When C on O's site next to C on O's site in bixbyite In2O3 in Ia-3 is calculated with HSE06 hybrid DFT (remark: C_O(+6) may not be converged; a level of C_O–C_O may be missing), the binding energy (EF at midgap, energy cost of separating the pair) is -0.85 eV.
When the Al(Zn)–Si(Zn) pair in zincite (zinc oxide) is calculated with r2SCAN meta-GGA, the binding energy (Al(Zn)• + Si(Zn)•• ⇌ (Al(Zn)-Si(Zn))•••, energy cost of separating the pair) is -1.13 eV.
We ran HSE06 hybrid DFT on the Lu(Hf)–Y(Hf) pair in baddeleyite-type hafnium oxide (remark: the host may rearrange around Lu_Hf–Y_Hf(+2); the host may rearrange around Y_Hf(+1)) and found that its binding energy (Lu(Hf)• + Y(Hf)• ⇌ (Lu(Hf)-Y(Hf))••, energy cost of separating the pair) is 1.12 eV.
We ran HSE06 hybrid DFT on the W(In)–Va(In) pair in IGZO (InGaZnO4) in P2/m, #10 (an ordered alloy) (remark: the host may rearrange around v_In(0)) and found that its binding energy (neutral defects, energy cost of separating the pair) is 7.13 eV.
We ran PBE0 on the Ga(Zr)–Si(Zr) pair in monoclinic zirconia in P21/c, #14 (remark: some electrons of Ga_Zr–Si_Zr(-3) may be the host's own; the host may rearrange around Ga_Zr–Si_Zr(-3); some electrons of Si_Zr(-2) may be the host's own; a level of Ga_Zr–Si_Zr may be missing) and found that its binding energy (Ga(Zr)′ + Si(Zr)′′ ⇌ (Ga(Zr)-Si(Zr))′′′, energy cost of separating the pair) is 0.06 eV.
We ran HSE06 hybrid DFT on N on O's site next to Ti on Ga's site in beta-Ga2O3 in C2/m (remark: N_O–Ti_Ga(+5) may not be converged; the host may rearrange around N_O–Ti_Ga(+5)) and found that its binding energy (Fermi level at the host's own trapped hole's level, energy cost of separating the pair) is -1.96 eV.
When Al on Hf's site next to Al on Zr's site in HfZrO4 in Pc (an ordered alloy) is calculated with r2SCAN meta-GGA, the binding energy (Al(Hf)′ + Al(Zr)′ ⇌ (Al(Hf)-Al(Zr))′′, energy cost of separating the pair) is 0.18 eV.
When the La(Al)–Zr(Al) pair in alpha-alumina is calculated with HSE06 hybrid DFT (remark: some electrons of La_Al–Zr_Al(-2) may be the host's own), the binding energy (EF at the CBM, energy cost of separating the pair) is 0.88 eV.
We ran HSE06 hybrid DFT on the Hf(Si)–Sn(Si) pair in low quartz (silica) and found that its binding energy (neutral defects, energy cost of separating the pair) is -0.23 eV.
When the Al(Ge)–Al(Ge) pair in alpha-quartz germanium dioxide is calculated with r2SCAN meta-GGA (remark: the host may rearrange around Al_Ge–Al_Ge(+1); a lower state of Al_Ge–Al_Ge(+1) may be missing), the binding energy (Al(Ge)× + Al(Ge)• ⇌ (Al(Ge)-Al(Ge))•, energy cost of separating the pair) is 0.60 eV.
We ran HSE06 hybrid DFT on the Be(Ga)–Li(i) pair in wurtzite gallium nitride in P63mc, #186 and found that its binding energy (EF at the VBM, energy cost of separating the pair) is 0.46 eV, its binding energy (EF at midgap, energy cost of separating the pair) is 0.87 eV, its binding energy (EF at the CBM, energy cost of separating the pair) is 0.87 eV and its binding energy (neutral defects, energy cost of separating the pair) is 3.66 eV.
We ran HSE06 hybrid DFT on the Sb(Si)–Ni(i) pair in diamond cubic silicon and found that its binding energy (EF at the VBM, energy cost of separating the pair) is -0.12 eV, its binding energy (EF at midgap, energy cost of separating the pair) is -0.12 eV, its binding energy (EF at the CBM, energy cost of separating the pair) is -0.12 eV and its binding energy (neutral defects, energy cost of separating the pair) is -0.12 eV.
We ran PBE0 on the O(N)–H(i) pair in w-aluminum nitride and found that its binding energy (O(N)• + H(i)• ⇌ (O(N)-H(i))••, energy cost of separating the pair) is -0.60 eV and its binding energy (O(N)• + H(i)′ ⇌ (O(N)-H(i))×, energy cost of separating the pair) is 0.99 eV.